ordered Rb0.5Li0.5HBrCl in #5, uniaxially strained by -2.4% along [010]
functional: HSE06
longest distance from Li to its first shell of neighbours: 2.523 Å